DFT results

GGA-PBEsol run on TiTaN2 (space group P-6m2) finished: product of resistivity and electron mean free path, averaged over directions = 10.86 10⁻¹⁶ Ω m², resistivity–mean free path product in the basal plane = 16.61 10⁻¹⁶ Ω m², ρλ figure of merit for c-axis transport = 6.413 10⁻¹⁶ Ω m², VRH Poisson's ratio = 0.265, longitudinal wave speed cL in a polycrystal = 7.240 km/s, speed of sound (shear waves, polycrystal) = 4.092 km/s
r2SCAN+rVV10 run on RbSeCN (space group Cm) finished: crystallographic density Dx = 3.14 g cm⁻³, energy above the convex hull of competing phases = 177 meV per atom, cohesive energy of the solid = 4.40 eV atom⁻¹
r²SCAN run on Chevrel-phase KMo6S8 finished: transport spin polarization (negative if minority spins dominate) = 8 %, minimum plasma frequency over all directions = 1.37 eV, maximum directional plasma frequency ωp,max = 1.42 eV, product of bulk resistivity and electron mean free path = 45.7 10⁻¹⁶ Ω m², (ρλ)_min (best transport axis) = 45.2 10⁻¹⁶ Ω m², ρ0λ along the worst transport axis = 46.8 10⁻¹⁶ Ω m²
r²SCAN run on CsSbO2 (space group C2/c), temperature: 300 finished: κL along the highest-κ direction at 300 K (r2SCAN, BTE) = 2.50 W/mK, lattice thermal conductivity along the least conductive direction at 300 K (BTE, r2SCAN) = 0.58 W/mK, anisotropy factor κ_lat(max)/κ_lat(min) at T = 300 K from the BTE with the r2SCAN meta-GGA = 4.34, mean κ_lat at 300 K with no phonon–isotope scattering (r2SCAN phonon BTE) = 1.38 W/mK, average phonon linewidth-to-frequency ratio at 300 K from the Boltzmann transport equation with r2SCAN = 4.0 %, off-diagonal fraction κOD/κL at 300 K (BTE, r2SCAN) = 10 %